Calculated properties

r2SCAN+rVV10 run on Bi3In5S12 [Ia-3d] finished: Bi 6s electron count per atom (filled states) = 2.0, barycentre of the filled part of the Bi 6s band referenced to the valence band edge E_v = -9.72 eV, Bi 6p electron count per atom (filled states) = 2.0, In 5s electron count per atom (filled states) = 0.9, barycentre of the filled part of the In 5s band referenced to the valence band edge E_v = -6.26 eV, In 5p electron count per atom (filled states) = 1.6
r²SCAN run on La3Al5O12 [Ia-3d] finished: La 5d electron count per atom (filled states) = 1.1, barycentre of the filled part of the La 5d band referenced to the valence band edge E_v = -2.45 eV, La 4f electron count per atom (filled states) = 0.2, barycentre of the filled part of the La 4f band referenced to the valence band edge E_v = -1.47 eV, Al 3p electron count per atom (filled states) = 0.7, barycentre of the filled part of the Al 3p band referenced to the valence band edge E_v = -3.23 eV